- orthorhombic SnNiCeH (Pnma, No. 62): r²SCAN Fermi-level DOS projected onto Ce 5d orbitals (per eV per Ce atom) 0.54, Fermi-level DOS projected onto Ce 4f orbitals (per eV per Ce atom) 0.72, Fermi-level DOS projected onto Ni 3d orbitals (per eV per Ni atom) 0.44, Fermi-level DOS projected onto Sn 5s orbitals (per eV per Sn atom) 0.023, Fermi-level DOS projected onto Sn 5p orbitals (per eV per Sn atom) 0.29, Fermi-level DOS projected onto H 1s orbitals (per eV per H atom) 0.022
- CeOsSi3 (I4mm): r²SCAN ε′(633 nm) 2.5, optical dielectric constant (imaginary part, 633 nm) 21
- rhombohedral Cd5Te4S (R3m, No. 160): r2SCAN+SOC (remark: The undoped crystal's own electrons and holes change the coefficient by 10 μV/K or more up to 10¹⁸ per cm³ at 600 K and up to 10¹⁹ at 900 K, and the second set's often at heavier doping and lower temperature too. Those values hang on the gap, and on giving electrons and holes the same relaxation time. r2SCAN usually makes a gap too narrow. HSE06 gives these bands a gap of 0.84 eV) thermoelectric power of the undoped crystal at 300 K with density-of-states scattering -781 uV/K, thermoelectric power of the undoped crystal at 600 K with density-of-states scattering -410 uV/K, thermoelectric power of the undoped crystal at 900 K with density-of-states scattering -284 uV/K
- tetragonal Sc2Pr2PbO7 (I4/mmm, No. 139): r²SCAN highest spin magnetic moment among all atomic sites 1.812 μB
- orthorhombic Sr2LiNH2 (Pnma, No. 62): r²SCAN m_h* along b 2.8 m0, hole mass along the a-axis 10 m0
- CaCd5O6 (C2/m): r²SCAN minimum cadmium–oxygen bond distance d_min 2.34 angstrom, minimum calcium–oxygen bond distance d_min 2.37 angstrom
- Mg2Au4Zn (C2/m): r²SCAN CIE L* 89, a* coordinate in CIELAB color space 4, CIELAB b* 3, chroma C* 5
- monoclinic ZrPbRb2Se4 (P2/m, No. 10): r2SCAN+rVV10 shifted to the HSE06 gap calculated absorption onset energy minus bandgap 0.84 eV, absorption threshold for vertical transitions at α = 10 μm⁻¹ 2.23 eV, direct optical absorption coefficient α at λ = 589 nm 4.8 per μm, theoretical maximum power conversion efficiency of a 0.5 μm thick solar cell from direct absorption 13.2 %
- Zr3In on β-Ga2O3(001): r2SCAN with HSE06 band edges (remark: this method failed its lab check) n-type Schottky barrier 0.17 eV, p-type Schottky barrier 4.02 eV
- YPd8P2 (C2/m): r²SCAN enthalpy of formation -0.67 eV atom⁻¹
- 3C-SiC: r2SCAN-L energy relative to the P63mc phase -0.44 meV per atom
- CaOs2P2 (I4/mmm): r²SCAN per-atom electron population of the occupied Os(5d) states 7.2, centroid of the occupied Os 5d PDOS (E_F = 0) -3.32 eV, per-atom electron population of the occupied P(3p) states 3.5, centroid of the occupied P 3p PDOS (E_F = 0) -5.65 eV
- tetragonal AlNi7 (I4/mmm, No. 139): GAM N(E) within ~0.2 eV of E_F 1.376 states/eV per atom, spin polarisation in the vicinity of the Fermi level -74.18 %, highest spin magnetic moment among all atomic sites 0.597 μB
- orthorhombic CdHoCsTe3 (Cmcm, No. 63), cadmium antisite on the holmium site: r2SCAN+rVV10 with HSE06 band edges (remark: further charges may be stable) ZPL (e⁻ capture at q = 0) 1.77 eV, lattice relaxation energy for electron capture by the 0 charge state 0.69 eV, ⟨ħω⟩ (e⁻ capture, initial q = 0) 11 meV, lower limit of the Huang-Rhys parameter for electron capture at q = 0 60.8, classical CC-diagram barrier to nonradiative electron trapping by a defect of charge 0 0.42 eV, emission maximum assuming radiative electron capture by a center of charge 0 1.08 eV
- monoclinic Ag2PdLa8 (C2/m, No. 12): r²SCAN bandwidth of hyperbolic dispersion 0.00 eV, mean imaginary part of the interband dielectric function from 800 to 2500 nm 54
- Ge, complex formed by oxygen in an interstitial position and hydrogen in an interstitial position: HSE total magnetic moment in charge state +1 0 μB